First-principles data

Stillinger-Weber (force field) gives CdHg2ZnS4 in Fmm2 a conventional cell volume of 757.5 Å³ and a number of atoms in the cell of 32.
r2SCAN gives LiZnVO4 in Ima2 a conventional cell volume of 287.3 Å³ and a number of atoms in the cell of 28.